Computed values

DFT (PBEsol) gives hexagonal Li1 Lu1 O2 (P63/mmc, #194) a volume of the conventional unit cell of 112.2 Å³ and a number of atoms in the cell of 8.
HISS gives tetragonal Cu2 Ga1 Mg1 (P4/mmm, #123) a volume of the conventional unit cell (4 atoms) of 56.99 Å³.
DFT (r2SCAN) predicts that monoclinic F8 Nb3 O10 Ta3 (Cm, #8) has a volume of the conventional unit cell of 742.1 Å³, a number of formula units Z of 2 and a volume per atom of 15.46 Å³.
DFT (PBEsol) gives orthorhombic In1 La2 N1 (Cmcm, #63) a volume of the conventional unit cell (16 atoms) of 375.2 Å³.
DFT (r2SCAN) predicts that monoclinic Ca1 Cd2 Mg2 O6 Zn1 (Cm, #8) has a volume of the conventional unit cell of 337.8 Å³ and a number of formula units Z of 2.
PET-OMAD-S (machine-learned potential) gives cubic Na3 O3 Sc1 (Pm-3m, #221) a volume of the conventional unit cell of 88.82 Å³ and a number of atoms in the cell of 7.
HSE06+D3 gives monoclinic niobium(V) oxide (P21/m, #11) a volume of the conventional unit cell of 180.4 Å³ and a number of formula units Z of 2.
DFT (r2SCAN) predicts that tetragonal Co2 Pt1 Rh1 (P4/mmm, #123) has a volume of the conventional unit cell of 52.20 Å³, a number of formula units Z of 1 and a volume per atom of 13.05 Å³.
DFT (r2SCAN) gives rhombohedral Al1 Ga1 P1 Sb1 (R3m, #160) a volume of the conventional unit cell (hexagonal axes) of 296.6 Å³ and a number of atoms in the cell of 12.
DFT (PBE) gives CdZn4S4Te (R3m) a volume of the conventional unit cell (hexagonal axes, 30 atoms) of 693.3 Å³.
DFT (r2SCAN) gives tetragonal F8 La1 Na2 Y1 (I-4m2, #119) a volume of the conventional unit cell of 336.5 Å³ and a number of formula units Z of 2.
DFT (PBEsol) gives tetragonal O8 Si1 Ti1 Zr2 (I-4, #82) a volume of the conventional unit cell (Z = 2) of 245.5 Å³.
r2SCAN+U gives triclinic Co2 O5 P1 (P1, #1) a volume of the conventional unit cell of 179.2 Å³ and a number of formula units Z of 2.
MACE-MPA-0 (machine-learned potential) predicts that RbScTe2 (P63/mmc) has a volume of the conventional unit cell (Z = 2) of 278.4 Å³.
hybrid DFT (HSE06) predicts that tetragonal Ga1 Li1 Pb1 Zn2 (I-4m2, #119) has a volume of the conventional unit cell of 217.7 Å³ and a number of atoms in the cell of 10.
DFT (PBEsol) predicts that tetragonal As2 In4 P1 Sb1 (P-4m2, #115) has a volume of the conventional unit cell of 231.8 Å³ and a number of atoms in the cell of 8.